crystal & symmetry & theory & result \\
\hline
ScPd5Al2 & I4/mmm & DFT-r2SCAN & CIE L* 78; a* coordinate in CIELAB color space 0.00; CIE 1976 b* coordinate -3; colour coordinate C* (CIELAB) 3 \\
Rb3HfS3 & C2/m & DFT-HSE06 & calculated minimum vertical gap between the valence and conduction bands 0.96 eV; calculated fundamental gap including spin–orbit effects 0.74 eV; calculated min. direct gap (incl. SOC) 0.96 eV \\